Calculated properties

r²SCAN predicts that Ca2Pd2Cu [Immm] has a calcium electric field gradient (Vzz) of -2.05 ×10²¹ V/m², a Ca-site field-gradient asymmetry parameter of 0.95, a magnitude of the Ca quadrupole coupling constant of 2.02 MHz, a highest-frequency Ca NQR line of 0.391 MHz, a palladium electric field gradient (Vzz) of 12.5 ×10²¹ V/m² and a Pd-site field-gradient asymmetry parameter of 0.96.
r²SCAN predicts that the titanium aluminum antimonide TiAlSb [#139] has a titanium electric field gradient (Vzz) of -3.30 ×10²¹ V/m², a Ti-site field-gradient asymmetry parameter of 0.63, a magnitude of the Ti quadrupole coupling constant of 19.7 MHz, a highest-frequency Ti NQR line of 4.05 MHz, an aluminum electric field gradient (Vzz) of -1.10 ×10²¹ V/m² and an Al-site field-gradient asymmetry parameter of 0.00.
r2SCAN+rVV10 gives the cesium lanthanum sulfide CsLaS₂ [#166] a cesium electric field gradient (Vzz) of -13.5 ×10²¹ V/m², a Cs-site field-gradient asymmetry parameter of 0.00, a magnitude of the Cs quadrupole coupling constant of 1.12 MHz, a highest-frequency Cs NQR line of 0.241 MHz, a lanthanum electric field gradient (Vzz) of 6.60 ×10²¹ V/m² and a La-site field-gradient asymmetry parameter of 0.00.
r²SCAN predicts that HfWGa intermetallic [#59] has a gallium electric field gradient (Vzz) of 4.42 ×10²¹ V/m², a Ga-site field-gradient asymmetry parameter of 0.74, a magnitude of the Ga quadrupole coupling constant of 18.3 MHz and a highest-frequency Ga NQR line of 9.94 MHz.
r²SCAN gives the chromium niobium telluride CrNb₂Te₄ [#12] a chromium electric field gradient (Vzz) of -3.88 ×10²¹ V/m², a Cr-site field-gradient asymmetry parameter of 0.28, a magnitude of the Cr quadrupole coupling constant of 14.1 MHz, a highest-frequency Cr NQR line of 7.12 MHz, a niobium electric field gradient (Vzz) of -3.22 ×10²¹ V/m² and a Nb-site field-gradient asymmetry parameter of 0.19.
r²SCAN gives Sc₆CoBi₂ intermetallic [#189] a cobalt electric field gradient (Vzz) of 2.55 ×10²¹ V/m², a Co-site field-gradient asymmetry parameter of 0.00, a magnitude of the Co quadrupole coupling constant of 25.8 MHz, a highest-frequency Co NQR line of 5.54 MHz, a bismuth electric field gradient (Vzz) of -1.73 ×10²¹ V/m² and a Bi-site field-gradient asymmetry parameter of 0.00.
r²SCAN gives Nb6VRh [Pm-3] a niobium electric field gradient (Vzz) of 12.6 ×10²¹ V/m², a Nb-site field-gradient asymmetry parameter of 0.02, a magnitude of the Nb quadrupole coupling constant of 97.5 MHz, a highest-frequency Nb NQR line of 16.2 MHz, a vanadium electric field gradient (Vzz) of 0.00 ×10²¹ V/m² and a rhodium electric field gradient (Vzz) of 0.00 ×10²¹ V/m².
r²SCAN gives Zr3AuC [Cmcm] a carbon electric field gradient (Vzz) of 0.38 ×10²¹ V/m².
r²SCAN gives Na₂Hg(CO₃)₂ [#148] a sodium electric field gradient (Vzz) of -0.19 ×10²¹ V/m², a Na-site field-gradient asymmetry parameter of 0.00, a magnitude of the Na quadrupole coupling constant of 0.477 MHz, a highest-frequency Na NQR line of 0.238 MHz and a C-site field-gradient asymmetry parameter of 0.00.
r²SCAN predicts that Mg₄PtCu₂ intermetallic [#166] has a copper electric field gradient (Vzz) of -0.86 ×10²¹ V/m², a Cu-site field-gradient asymmetry parameter of 0.00, a magnitude of the Cu quadrupole coupling constant of 4.56 MHz and a highest-frequency Cu NQR line of 2.28 MHz.
r²SCAN predicts that SrGaSn₂ intermetallic [#15] has a strontium electric field gradient (Vzz) of 1.51 ×10²¹ V/m², a Sr-site field-gradient asymmetry parameter of 0.29, a magnitude of the Sr quadrupole coupling constant of 11.1 MHz, a highest-frequency Sr NQR line of 1.84 MHz, a gallium electric field gradient (Vzz) of 5.17 ×10²¹ V/m² and a Ga-site field-gradient asymmetry parameter of 0.57.
r²SCAN gives Hf₃Cu₂Zn₃ intermetallic [#189] a hafnium electric field gradient (Vzz) of 20.6 ×10²¹ V/m², a Hf-site field-gradient asymmetry parameter of 0.57, a magnitude of the Hf quadrupole coupling constant of 1677 MHz, a highest-frequency Hf NQR line of 347 MHz, a copper electric field gradient (Vzz) of 0.10 ×10²¹ V/m² and a Cu-site field-gradient asymmetry parameter of 0.00.
r²SCAN predicts that KV5Se8 [Cm] has a potassium electric field gradient (Vzz) of -1.42 ×10²¹ V/m², a K-site field-gradient asymmetry parameter of 0.96, a magnitude of the K quadrupole coupling constant of 2.06 MHz and a highest-frequency K NQR line of 1.18 MHz.
r2SCAN+rVV10 predicts that La₆AsSe₃S₂ [#12] has an arsenic electric field gradient (Vzz) of -0.78 ×10²¹ V/m², an As-site field-gradient asymmetry parameter of 0.93, a magnitude of the As quadrupole coupling constant of 5.87 MHz, a highest-frequency As NQR line of 3.33 MHz, a sulfur electric field gradient (Vzz) of -0.36 ×10²¹ V/m² and a S-site field-gradient asymmetry parameter of 0.51.
r²SCAN predicts that HfRh4Al3 [R-3m] has a hafnium electric field gradient (Vzz) of -2.03 ×10²¹ V/m², a Hf-site field-gradient asymmetry parameter of 0.00, a magnitude of the Hf quadrupole coupling constant of 166 MHz and a highest-frequency Hf NQR line of 35.5 MHz.
r2SCAN+rVV10 gives lithium scandium bromide [#5] a scandium electric field gradient (Vzz) of -0.41 ×10²¹ V/m², a Sc-site field-gradient asymmetry parameter of 0.19, a magnitude of the Sc quadrupole coupling constant of 2.17 MHz and a highest-frequency Sc NQR line of 0.463 MHz.
r²SCAN predicts that MgPd₃Pt₂ intermetallic [#11] has a magnesium electric field gradient (Vzz) of -0.92 ×10²¹ V/m², a Mg-site field-gradient asymmetry parameter of 0.64, a magnitude of the Mg quadrupole coupling constant of 4.42 MHz and a highest-frequency Mg NQR line of 1.24 MHz.
r2SCAN+U predicts that Sr2CuO2(CO3) [I-42m] has a strontium electric field gradient (Vzz) of 2.88 ×10²¹ V/m², a Sr-site field-gradient asymmetry parameter of 0.73, a magnitude of the Sr quadrupole coupling constant of 21.2 MHz, a highest-frequency Sr NQR line of 3.38 MHz, a carbon electric field gradient (Vzz) of 3.29 ×10²¹ V/m² and a C-site field-gradient asymmetry parameter of 0.00.
r²SCAN predicts that Ca₂NiCuGa intermetallic [#44] has a gallium electric field gradient (Vzz) of 5.93 ×10²¹ V/m², a Ga-site field-gradient asymmetry parameter of 0.68, a magnitude of the Ga quadrupole coupling constant of 24.5 MHz and a highest-frequency Ga NQR line of 13.2 MHz.
r²SCAN gives the lithium europium hydride LiEu₂H₄ [#139] a lithium electric field gradient (Vzz) of 0.08 ×10²¹ V/m², a Li-site field-gradient asymmetry parameter of 0.00, a magnitude of the Li quadrupole coupling constant of 0.082 MHz, a highest-frequency Li NQR line of 0.041 MHz, a europium electric field gradient (Vzz) of -1.61 ×10²¹ V/m² and a Eu-site field-gradient asymmetry parameter of 0.00.
r2SCAN+U gives RaCrF4 [I4/mcm] a radium electric field gradient (Vzz) of 11.8 ×10²¹ V/m², a Ra-site field-gradient asymmetry parameter of 0.00, a chromium electric field gradient (Vzz) of 2.82 ×10²¹ V/m², a Cr-site field-gradient asymmetry parameter of 0.17, a magnitude of the Cr quadrupole coupling constant of 10.2 MHz and a highest-frequency Cr NQR line of 5.15 MHz.
r²SCAN gives Y6PN2S2 [C2/m] a sulfur electric field gradient (Vzz) of 2.12 ×10²¹ V/m², a S-site field-gradient asymmetry parameter of 0.32, a magnitude of the S quadrupole coupling constant of 3.56 MHz and a highest-frequency S NQR line of 1.81 MHz.
r²SCAN predicts that Ca5Ge5Si2 [C2/m] has a silicon electric field gradient (Vzz) of 2.79 ×10²¹ V/m² and a Si-site field-gradient asymmetry parameter of 0.63.
r2SCAN+U predicts that the lithium yttrium molybdenum oxide LiYMo₃O₈ [#156] has a lithium electric field gradient (Vzz) of -0.12 ×10²¹ V/m², a Li-site field-gradient asymmetry parameter of 0.05, a magnitude of the Li quadrupole coupling constant of 0.116 MHz, a highest-frequency Li NQR line of 0.058 MHz, an yttrium electric field gradient (Vzz) of -2.75 ×10²¹ V/m² and an Y-site field-gradient asymmetry parameter of 0.51.
r²SCAN predicts that the yttrium nickel boride YNi₂B [#180] has an yttrium electric field gradient (Vzz) of 3.45 ×10²¹ V/m², an Y-site field-gradient asymmetry parameter of 0.41, a nickel electric field gradient (Vzz) of 1.71 ×10²¹ V/m², a Ni-site field-gradient asymmetry parameter of 0.61, a magnitude of the Ni quadrupole coupling constant of 6.68 MHz and a highest-frequency Ni NQR line of 3.54 MHz.
r2SCAN+rVV10 gives Cs₂SeBr₂F₄ [#139] a cesium electric field gradient (Vzz) of 7.61 ×10²¹ V/m², a Cs-site field-gradient asymmetry parameter of 0.00, a magnitude of the Cs quadrupole coupling constant of 0.631 MHz, a highest-frequency Cs NQR line of 0.135 MHz, a selenium electric field gradient (Vzz) of -24.9 ×10²¹ V/m² and a Se-site field-gradient asymmetry parameter of 0.00.
r²SCAN gives Gd₄NiO₄Se₄ [#12] a nickel electric field gradient (Vzz) of -5.33 ×10²¹ V/m², a Ni-site field-gradient asymmetry parameter of 0.06, a magnitude of the Ni quadrupole coupling constant of 20.9 MHz and a highest-frequency Ni NQR line of 10.4 MHz.
r²SCAN gives MnFe₂Co intermetallic [#139] a manganese electric field gradient (Vzz) of -0.41 ×10²¹ V/m², a Mn-site field-gradient asymmetry parameter of 0.00, a magnitude of the Mn quadrupole coupling constant of 3.24 MHz, a highest-frequency Mn NQR line of 0.971 MHz, an iron electric field gradient (Vzz) of 3.29 ×10²¹ V/m² and a Fe-site field-gradient asymmetry parameter of 0.00.
r²SCAN predicts that the yttrium chromium germanide YCr₆Ge₆ [#38] has an yttrium electric field gradient (Vzz) of 2.19 ×10²¹ V/m² and an Y-site field-gradient asymmetry parameter of 0.29.
r2SCAN+rVV10 gives Rb₂Ag₂GeSe₄ [#70] a rubidium electric field gradient (Vzz) of -3.89 ×10²¹ V/m², a Rb-site field-gradient asymmetry parameter of 0.38, a magnitude of the Rb quadrupole coupling constant of 12.5 MHz, a highest-frequency Rb NQR line of 6.42 MHz, a silver electric field gradient (Vzz) of -19.5 ×10²¹ V/m² and an Ag-site field-gradient asymmetry parameter of 0.31.
r²SCAN predicts that Ba3Yb2O5Te [P4/mmm] has a tellurium electric field gradient (Vzz) of 12.2 ×10²¹ V/m² and a Te-site field-gradient asymmetry parameter of 0.01.
r²SCAN predicts that La2TlGe2 [P4/mbm] has a lanthanum electric field gradient (Vzz) of 11.3 ×10²¹ V/m², a La-site field-gradient asymmetry parameter of 0.38, a magnitude of the La quadrupole coupling constant of 56.4 MHz, a highest-frequency La NQR line of 11.9 MHz, a thallium electric field gradient (Vzz) of -21.0 ×10²¹ V/m² and a Tl-site field-gradient asymmetry parameter of 0.00.